Simulation summary

* Al4 O1 Si6 Sr10 (Immm, no. 71), (011) slab, top layer a half layer of SrO, then Si: r2SCAN vacuum work function 2.90 eV
* Cd2 Mg1 Se3 (Imm2, no. 44): r2SCAN+rVV10 bulk elastic modulus 53 GPa
* Cs2 F12 Mg3 Y1 (R-3m, no. 166): r2SCAN formation energy from the elements -3.55 eV atom⁻¹
* Ca3 Pd2 Sb3 (Cmcm, no. 63): r2SCAN formation energy from the elements -1.02 eV atom⁻¹
* Pd16 S7 (I-43m, no. 217): r2SCAN net magnetization 0.00 μ_B/atom
* Ba4 Bi1 In1 O8 (C2/m, no. 12): HSE06 average volume per atom 17.2 Å³ per atom
* SrIr2O5 (Pbcm): r2SCAN+rVV10 (remark: the magnetic order is undecided) largest site-resolved magnetic moment 0.28 μ_B, Js 0.15 T, magnitude of the spin polarization at the Fermi level 21 %, ferromagnetic stabilization energy relative to the lowest competing magnetic order 0.0 meV per magnetic atom
* C2 N2 S2 Sr1 (C2/c, no. 15): r2SCAN+rVV10 net magnetization 0.00 μ_B/atom
* Au1 Ni1 Pd1 Sn1 (F-43m, no. 216): r2SCAN unscreened free-carrier plasma energy ħω_p 7.19 eV, energy of the lowest-lying plasmon 12.35 eV, localised surface plasmon Q factor (−ε1/ε2) for 633 nm light 0.08, solar absorptance αs (opaque) 36 %, VLT (10 nm film) 33 %, mean imaginary dielectric constant ε₂ due to interband transitions at wavelengths of 800 to 2500 nm 6.9
* Ag1 Ni2 Sc1 (P4/mmm, no. 123): r2SCAN spectral extent of optical hyperbolicity 0.00 eV, mean imaginary dielectric constant ε₂ due to interband transitions at wavelengths of 800 to 2500 nm 34
* ordered Cd0.75Zn0.25S (P-43m, no. 215), fluorine atom occupying a sulfur lattice site: r2SCAN with HSE06 band edges (+/−) defect level above the top of the valence band 2.12 eV, (+/−) defect level below the bottom of the conduction band 0.21 eV
* Cl1 H5 K6 (C2/m, no. 12): HSE06 calculated smallest valence-to-conduction band separation at the same k-point 4.93 eV, calculated Eg (with SOC) 4.92 eV
* ordered In0.5Al0.5Sb (R3m, no. 160), (0001) in-plane biaxial strain of -1.5%: r2SCAN strain perpendicular to the (0001) plane 0.812 %
* Ti4GeC2S (P-6m2): r2SCAN mean Bader basin volume V_Bader of Ti 9.0 Å^3, mean Bader basin volume V_Bader of Ge 22.2 Å^3, mean Bader basin volume V_Bader of C 13.3 Å^3, mean Bader basin volume V_Bader of S 18.4 Å^3
* Al1 In1 O4 Zn1 (Cmcm, no. 63), zinc on the indium site: r2SCAN with HSE06 band edges (remark: further charges may be stable) (0/−) defect level above the top of the valence band 1.15 eV, (0/−) defect level below the bottom of the conduction band 2.18 eV
* Au2 Ba1 Mg2 Sn2 (R-3m, no. 166): r2SCAN Re εr at 633 nm wavelength 7.9, optical dielectric constant (imaginary part, 633 nm) 14
* Ca3Pt/a-Al2O3: r2SCAN with HSE06 band edges (remark: a learned potential made the glass; doubtful) p-type Schottky barrier 5.09 eV
* Ba3 O9 Ti1 Zr2 (P-3m1, no. 164), electron transport: HSE06+SOC maximum PF/τ at 300 K with a Seebeck coefficient of at least 100 μV/K in magnitude 19 ×10¹⁰ W/(m K² s)
* N9 Sc7 W1 (R3, no. 146): LDA bulk elastic modulus 213 GPa
* Bi1 K3 (P63cm, no. 185): r2SCAN+rVV10 minimum potassium–bismuth bond distance d_min 3.55 Å
* Lu4Ir7Ge6 (Im-3m): PBEsol+SOC EPC constant λ 0.25, proportion of the total e-ph coupling strength λ carried by the three lowest-lying branches 6 %, superconducting Tc 0.00 K, anisotropic superconducting transition temperature 0.00 K, phonon-enhanced Sommerfeld coefficient 19 mJ/(K² mol of formula units), density of states at the Fermi level for both spins 0.37 per eV per atom
* AmGe2VO7 (C2): r2SCAN+U shifted to the HSE06 gap RI (long-wavelength limit) 1.90, high-frequency relative permittivity 3.61, 589 nm refractive index 1.95, optical anisotropy Δn in the long-wavelength limit 0.084, 589 nm birefringence 0.109, Abbe's number 17
* Mg2 N2 Sr1 (P4mm, no. 99), silicon atom occupying a nitrogen lattice site (site 2 of 2), site fraction 1/16: LAK net spin magnetisation per cell 1 μ_B, highest spin moment of any atom 0.187 μ_B
* Mg1 Na2 Se4 Si1 (I-42m, no. 121): HSE06 frequency of the lowest Γ-point optical mode (negative values denote imaginary frequencies) 61.89 cm⁻¹
* Sb3 Ti5 (P63/mcm, no. 193): r2SCAN+rVV10 formation energy from the elements -0.57 eV atom⁻¹
* As1 Ru1 Te1 (P21/c, no. 14): r2SCAN shifted to the HSE06 gap calculated blueshift of the absorption onset from the bandgap 0.23 eV, direct absorption edge (α = 10 μm⁻¹) 1.97 eV, 589 nm absorption coefficient due to k-conserving transitions 22 per μm, ideal solar cell efficiency for a 0.5 μm thick absorber with direct absorption only 21.8 %
* KCu2Cl4 (Fddd): r2SCAN+U+rVV10 average volume per atom 23.7 Å³ per atom
* Rb1 Se5 Sr2 U1 (Immm, no. 71): r2SCAN+rVV10 electron effective mass m* 5.40 m₀
* quaternary Heusler CrFeCoGa (F-43m), (100) surface, ending in FeCo over CrGa: r2SCAN vacuum work function 3.97 eV
* C12H8O2S (C2/c, no. 15), at 1 GPa: HSE06+D3 calculated lowest direct bandgap 3.725 eV
* C4 Mo1 W2 Zr1 (P2/m, no. 10): r2SCAN+SOC near-Fermi-level density of states (DOS, window half-width ≈ 0.2 eV) 0.448 states/eV per atom
* melt-quenched amorphous Hf-La-O-N (cation ratio Hf:La = 85:15, N/(N+O) = 0.19): r2SCAN+rVV10 (remark: a learned potential made the glass) ρ 8.943 g/cm³, Young modulus 130 GPa, average number of nearest neighbors per cation 6.18, average bond length d_avg 2.184 Å, formation energy per atom -3.32 eV atom⁻¹